Computed values

Compound	Space group	Case	Theory	Remark	Result
PtPd3Co4	I4/mmm	-	MACE-MPA-0 (machine-learned potential)	-	G_H 93.55 GPa; VRH-averaged elastic modulus E 241.4 GPa; Γ-point frequency of the computational cell's topmost phonon branch 228.7 cm⁻¹; Poisson's ratio from the Hill-averaged bulk and shear moduli 0.290; v_L (polycrystal) 5.224 km/s; isotropic aggregate V_S 2.841 km/s
LaCu2Al	P63/mmc	-	r²SCAN	-	incompressibility 78 GPa
Cr8Mn3NiS16	R3m	-	r²SCAN	-	3d-projected electron count per Ni site in the occupied bands 8.4; nickel 3d band centre (filled states only, valence band top at zero) -2.63 eV; 3d-projected electron count per Mn site in the occupied bands 5.3; manganese 3d band centre (filled states only, valence band top at zero) -3.03 eV; 3d-projected electron count per Cr site in the occupied bands 4.7; chromium 3d band centre (filled states only, valence band top at zero) -2.39 eV
SnGa2CdAs4	I-42m	n-type carriers	HSE06 + spin-orbit coupling	-	thermoelectric power (TEP) at 300 K with doping of 1e+18 per cubic centimetre -124 uV/K; thermoelectric power (TEP) at 300 K with doping of 1e+19 per cubic centimetre -39 uV/K
Ni2SiP	Pbca	-	r²SCAN	-	incompressibility 174 GPa
Zr3Ni2AuAl3	P-62m	-	r²SCAN	-	interband part of Im ε(ω) at a photon energy of 0.5 eV 53; interband part of Im ε(ω) at a photon energy of 0.75 eV 38; interband part of Im ε(ω) at a photon energy of 1 eV 31; interband part of Im ε(ω) at a photon energy of 1.25 eV 38; interband part of Im ε(ω) at a photon energy of 1.5 eV 32; interband part of Im ε(ω) at a photon energy of 2 eV 24
Co4YCaP4	P4/mmm	-	r²SCAN	-	worst-axis ρ_0λ 17.0 ×10⁻¹⁶ Ω m²; transport spin polarization 25 %
PtPdSrBa	Amm2	-	r²SCAN	-	interband part of Im ε(ω) at a photon energy of 3 eV 10; interband part of Im ε(ω) at a photon energy of 5 eV 5.1
CsNa3N4O12	R32	-	r²SCAN	-	d_NN(N–O) 1.24 Å; d_NN(Na–O) 2.33 Å; d_NN(Cs–O) 2.96 Å
IrFe5Ti6	Immm	-	r²SCAN	metallic, and in good metals electrons carry most of the heat	B/G 1.10; P-wave velocity V_P 5.07 km/s; transverse speed of sound 3.25 km/s; mean sound velocity v_m 3.57 km/s; Debye temperature 447 K; minimal lattice thermal conductivity (k_min) 1.1 W m-1 K-1
(100)-oriented RhSrGe3 surface	I4mm	6.6 Å thick film	PET-OMat-S (machine-learned potential)	-	surface energy γ 0.7 J m-2
ZrAu3NaSe2S2	Cmm2	-	r²SCAN	-	density 6.736 g/cm3; avg. NN distance r_NN 2.535 Å; unit cell dimension b 8.824 Å; unit-cell parameter c 6.109 Å; mean Au-site bond distance (CN = 4) 2.607 Å